When orthorhombic Sr$_{2}$CdGeO$_{5}$ (space group Pmm2, No. 25) is calculated with MACE-MPA-0 (machine-learned potential), the cell volume V is 143.6 Å³ and the number of formula units Z is 1.